First-principles data

Sr2IrGa7 [P-4m2] / DFT-r2SCAN / plasma frequency: 4.70 eV / root-mean-square Fermi velocity: 6.58 ×10⁵ m/s / resistivity–mean free path product (ρλ): 15.7 ×10⁻¹⁶ Ω m² / minimum unscreened plasma frequency: 3.44 eV / maximum plasma frequency: 5.22 eV / figure of merit ρλ along the optimal transport axis: 13.2 ×10⁻¹⁶ Ω m²
Hf3Ru2Au [P4/mmm] / DFT-r2SCAN / plasma frequency: 4.18 eV / root-mean-square Fermi velocity: 5.36 ×10⁵ m/s / resistivity–mean free path product (ρλ): 15.9 ×10⁻¹⁶ Ω m² / minimum unscreened plasma frequency: 3.39 eV / maximum plasma frequency: 4.53 eV / figure of merit ρλ along the optimal transport axis: 14.1 ×10⁻¹⁶ Ω m²
Ca3MoO6 [P2_1/c], at T = 300 K / DFT-r2SCAN / median mean free path of heat carriers: 9.9 nm / median velocity of the phonons responsible for heat conduction: 3.3 km/s / median τ of heat-carrying phonons: 3.0 ps
BaSbO(BO3) [Pnma], silicon dopant on a boron site (Si_B) / r²SCAN with HSE06 band edges / (+1/0) level relative to the valence band maximum: 2.66 eV / (+1/0) level's depth below the conduction band minimum: 2.18 eV / (0/-1) level relative to the valence band maximum: 4.56 eV / (0/-1) level's depth below the conduction band minimum: 0.28 eV
Hf2Pt2AlSb [I-42d] / DFT-r2SCAN / C11: 231 GPa / C12: 114 GPa / C13: 111 GPa / C33: 228 GPa / C44: 80.9 GPa / C66: 80.1 GPa
BeZnTe2 [Pmn2_1], [001] axis strained uniaxially by +1.2% / r²SCAN0 / computed lowest direct bandgap: 3.588 eV
La8Zn2Si [C2/m] / DFT-r2SCAN / mean atoms-in-molecules (AIM) basin volume for La: 30.0 Å³ / mean atoms-in-molecules (AIM) basin volume for Zn: 31.5 Å³ / mean atoms-in-molecules (AIM) basin volume for Si: 34.7 Å³
C16H14N4NiO6S4 [P-1] / r²SCAN+rVV10 / C–S nearest-neighbor distance: 1.72 angstrom / Ni–S nearest-neighbor distance: 2.16 angstrom